Within r2SCAN+SOC, GeMg₂P₄Sn [I-4] is found to have a Seebeck tensor component S_aa at 900 K without doping of -109 uV/K and an undoped c-axis Seebeck coefficient at 900 K of -85 uV/K.
A Mo vacancy defect (v_Mo) in SrMoN₃ (strontium molybdenum nitride) [P1] (Wyckoff position 1a (0.48, 0.51, 0.98)) was studied in r2SCAN with HSE06 band edges (remark: further charges may be stable), where its no. of unpaired electrons for defect charge +4 equals 0.00, its no. of unpaired electrons for defect charge +3 equals 1 and its no. of unpaired electrons for defect charge +1 equals 1.
Within r2SCAN+rVV10 with HSE06 band edges, Ru(0001) (P6₃/mmc) on top of PrAlO₃(0001) (R-3c) (remark: this method failed a lab check: a barrier's change between two metals on one substrate; 4f levels left out) is found to have an electron injection barrier of 1.70 eV and a hole injection barrier of 3.74 eV.
Within DFT (r2SCAN), intermetallic YIrGa₅ [P4/mmm] is found to have a shear modulus G of 52.4 GPa, a Young's modulus of 134 GPa, a Poisson ratio (ν) of 0.28, a ρ of 8.25 g/cm³, a K of 101 GPa and a universal anisotropy index (5G_V/G_R + K_V/K_R − 6) of 0.31.
Within HSE06+SOC, electrons in Cs₃F₇Si [P4/mbm] is found to have a Seebeck coefficient α for a doping density of 1e+18/cm³ at 300 K of -390 uV/K, a Seebeck coefficient α for a doping density of 1e+19/cm³ at 300 K of -200 uV/K and a Seebeck coefficient α for a doping density of 1e+20/cm³ at 300 K of -61 uV/K.
Within DFT (r2SCAN), Sc2Ag [Cmcm] is found to have an absorption cross section per particle volume (C_abs/V) for a small sphere immersed in water, 400 to 700 nm of 25 μm²/μm³ and an absorption cross section per particle volume (C_abs/V) for a small sphere immersed in water, 700 to 1350 nm of 7.6 μm²/μm³.
intermetallic Y₂PtZn [P2₁/m] was studied in DFT (r2SCAN) (remark: metallic, and in good metals electrons carry most of the heat), where its bulk/shear modulus ratio equals 3.43, its longitudinal wave velocity equals 3.76 km s⁻¹, its S-wave velocity V_S equals 1.72 km s⁻¹, its v_m equals 1.94 km s⁻¹, its characteristic Debye temperature Θ equals 204 K and its κ_L,min equals 0.50 W/m·K.
Within MACE-MPA-0 (machine-learned potential), intermetallic Nb₂Fe₃Sn₂ [R3m] is found to have a single-crystal elastic constant C44 of 71.92 GPa, a Voigt-Reuss-Hill Poisson ratio ν_VRH of 0.327, a longitudinal sound velocity v_l (polycrystalline) of 5.778 km s⁻¹, a v_t (polycrystal) of 2.931 km s⁻¹ and an elastic Debye temperature θ_D of 390.9 K.
Within r2SCAN+rVV10, SrSn₂As₂(0001) (R-3m) grown on Zr₃GeO₈(001) (I-42m) is found to have a shortest interatomic distance across the interface of 3.05 angstrom and an interface dipole potential step ΔV of -0.48 eV.
Within DFT (r2SCAN), BiF₇Ge [P2₁] is found to have a Bi rms displacement from equilibrium along a, ⟨u_a²⟩^(1/2), at 298 K of 0.085 angstrom, a Bi rms displacement from equilibrium along b, ⟨u_b²⟩^(1/2), at 298 K of 0.085 angstrom, a r.m.s. amplitude of thermal vibration of Bi along the c-axis at T = 298 K of 0.080 angstrom, a Ge rms displacement from equilibrium along a, ⟨u_a²⟩^(1/2), at 298 K of 0.079 angstrom, a Ge rms displacement from equilibrium along b, ⟨u_b²⟩^(1/2), at 298 K of 0.082 angstrom and a r.m.s. amplitude of thermal vibration of Ge along the c-axis at T = 298 K of 0.075 angstrom.
Within r2SCAN+SOC, holes in Sb2Te5 [C2/m] (remark: The undoped crystal's own electrons and holes change the coefficient by 10 μV/K or more up to 10¹⁹ per cm³ at 600 K and up to 10¹⁹ at 900 K, and the second set's often at heavier doping and lower temperature too. Those values, of which some even have their sign reversed, hang on the gap, and on giving electrons and holes the same relaxation time. r2SCAN usually makes a gap too narrow. HSE06 gives these bands a gap of 0.49 eV) is found to have a Seebeck coefficient α for a doping density of 1e+18/cm³ at 900 K of -82 uV/K, a Seebeck coefficient α for a doping density of 1e+19/cm³ at 900 K of 66 uV/K, a Seebeck coefficient α for a doping density of 1e+20/cm³ at 900 K of 196 uV/K and a Seebeck coefficient α for a doping density of 1e+21/cm³ at 900 K of 69 uV/K.
the AlAs₀.₇₅Sb₀.₂₅–In₀.₃₁₂₅Al₀.₆₈₇₅As heterointerface on InP(001) was studied in HSE06+SOC, where its conduction-band offset (In₀.₃₁₂₅Al₀.₆₈₇₅As minus AlAs₀.₇₅Sb₀.₂₅) equals 0.068 eV, its valence-band offset (AlAs₀.₇₅Sb₀.₂₅ minus In₀.₃₁₂₅Al₀.₆₈₇₅As) equals 0.141 eV, its calculated bandgap of AlAs₀.₇₅Sb₀.₂₅ equals 1.500 eV and its calculated bandgap of In₀.₃₁₂₅Al₀.₆₈₇₅As equals 1.709 eV.
BaPdGe₃ (barium palladium germanide) [I4mm] was studied in DFT (r2SCAN), where its electronic DOS at the Fermi energy equals 0.35 per eV per atom.
Within DFT (r2SCAN), Y6TeO12 [R-3] (at 300 K) is found to have a cubic anharmonic force as a percentage of the harmonic force at classical thermal displacements of 14, a four-phonon share of heat-carrying phonon scattering in per cent of 6 and a wave-like tunneling share of κ_L in percent of 7.
Co₃Be₂Si (cobalt beryllium silicide) [P-3m1] was studied in DFT (r2SCAN), where its intraband plasma frequency equals 5.30 eV, its Fermi velocity v_F (rms) equals 6.36 ×10⁵ m/s, its figure of merit ρ_0λ equals 11.5 ×10⁻¹⁶ Ω m², its minimum unscreened plasma frequency equals 5.15 eV, its Drude plasma energy (maximum over directions) equals 5.38 eV and its resistivity × MFP along the best axis equals 11.3 ×10⁻¹⁶ Ω m².
AsCa₂PZn [Cmc2₁] was studied in r2SCAN shifted to the HSE06 gap, where its calculated blueshift of the absorption onset from the bandgap equals 0.37 eV, its photon energy at which the direct absorption coefficient reaches 10 μm⁻¹ equals 2.66 eV, its direct absorption coefficient at 589 nm equals 3.1 per μm and its ideal solar conversion efficiency of a 0.5 micron thick PV cell without phonon-assisted absorption equals 19.4 %.
Rb₂MnO₄ (rubidium manganese oxide) [Pnma] was studied in r2SCAN+U, where its mean onsite force constant of the rubidium atoms equals 37 N/m, its mean onsite force constant of the manganese atoms equals 883 N/m and its mean onsite force constant of the oxygen atoms equals 236 N/m.
Within DFT (r2SCAN), intermetallic MoRhIr₂ [Amm2] is found to have an intraband plasma frequency of 4.93 eV, a Fermi velocity v_F (rms) of 4.61 ×10⁵ m/s, a figure of merit ρ_0λ of 10.0 ×10⁻¹⁶ Ω m², a minimum unscreened plasma frequency of 4.65 eV, a Drude plasma energy (maximum over directions) of 5.21 eV and a resistivity × MFP along the best axis of 9.36 ×10⁻¹⁶ Ω m².
Within r2SCAN+SOC, holes in MgSb₄Se₇ [C2/m] (remark: The undoped crystal's own electrons and holes change the coefficient by 10 μV/K or more up to 10¹⁸ per cm³ at 600 K and up to 10¹⁹ at 900 K, and the second set's often at heavier doping and lower temperature too. Those values, of which some even have their sign reversed, hang on the gap, and on giving electrons and holes the same relaxation time. r2SCAN usually makes a gap too narrow. HSE06 gives these bands a gap of 0.57 eV) is found to have a Seebeck coefficient α for a doping density of 1e+18/cm³ at 600 K of 273 uV/K, a Seebeck coefficient α for a doping density of 1e+19/cm³ at 600 K of 464 uV/K, a Seebeck coefficient α for a doping density of 1e+20/cm³ at 600 K of 281 uV/K and a Seebeck coefficient α for a doping density of 1e+21/cm³ at 600 K of 102 uV/K.
Within PET-MAD-S 1.6+D3(BJ) (machine-learned potential), K2AgCuTe2 [P-6m2] (remark: without LO-TO splitting) is found to have a highest-frequency Γ mode without LO–TO splitting of 176 cm-1.
intermetallic CoAuCuBi₃ [P-3m1] ((11-20) biaxial strain, ε = -2.4%) was studied in HLE17, where its N(E) within ~0.4 eV of E_F equals 0.609 states/eV per atom.
Within r2SCAN with HSE06 band edges, Ba vacancy in Ba2YTaO6 [I4/m] (remark: further charges may be stable) is found to have a PL band width W(300 K) for electron capture by the -1 state of 0.68 eV.
Within DFT (r2SCAN), Ag₄Cd₈IIn₃MgSe₁₅ [Pm] is found to have a net magnetic moment μ of 0.0 μB per atom.
Ca2MgAu2 [P4/mbm] was studied in DFT (r2SCAN), where its bulk modulus B equals 53 GPa.
Within r2SCAN+rVV10, CuS₃Sb [R-3] (calculated at 300 K) is found to have a wavenumber below which modes carry 50% of the heat in a polycrystal with 100 nm grains of 58 cm-1 and a wavenumber below which modes carry 90% of the heat in a polycrystal with 100 nm grains of 123 cm-1.
Within DFT (r2SCAN), Si-site Ga (Ga_Si) in As₄GeSiZn₂ [I-42m] (1 in every 4 substituted) is found to have a unit cell dimension a of 5.563 angstrom, a c-axis lattice parameter of 11.41 angstrom, a mean distance between the dopant and its 4 nearest neighbours of 2.445 angstrom and a lattice volume change on a per-atom basis of 0.469 %.
Within hybrid DFT (HSE06), Al₃As₃BSb [P3m1] (cell parameters taken from Al₃BP₃Sb) is found to have a wavenumber of the lowest-lying optical phonon at the Brillouin zone centre (negative if imaginary) of 29.26 cm-1.
Within r2SCAN+rVV10 shifted to the HSE06 gap, Co(NH₃)₆(SeCN)Cl₂ [C2/m] is found to have a photon energy at which the direct absorption coefficient reaches 1 μm⁻¹ of 4.35 eV, a calculated blueshift of the absorption onset from the bandgap of 0.15 eV, a photon energy at which the direct absorption coefficient reaches 10 μm⁻¹ of 4.49 eV, a direct absorption coefficient at 589 nm of 0.00 per μm and an ideal solar conversion efficiency of a 0.5 micron thick PV cell without phonon-assisted absorption of 0.0 %.
Within r2SCAN+rVV10, TaBr4F6 [P21/c] is found to have a NN Ta–F separation of 1.89 angstrom and a closest Br–Br contact distance of 2.25 angstrom.
Within HSE06+SOC, electrons in Ag₂CdGeS₄ [I-42m] is found to have a Seebeck coefficient α for a doping density of 1e+18/cm³ at 600 K of -371 uV/K, a Seebeck coefficient α for a doping density of 1e+19/cm³ at 600 K of -185 uV/K and a Seebeck coefficient α for a doping density of 1e+20/cm³ at 600 K of -60 uV/K.
Cl₆GeTlY [P312] was studied in DFT (r2SCAN), where its mean atomic volume equals 32 Å³/atom.
Within DFT (r2SCAN), Y₂Cu₂Sb (yttrium copper antimonide) [P4/mbm] is found to have an average interband contribution to Im(ε) in the 800–2500 nm range of 31.